Simulation summary

| Formula | Space group | Method | Formation enthalpy [eV per atom] |
|---|---|---|---|
| K2UHfN4 | P2/m | r2SCAN meta-GGA | -1.3 |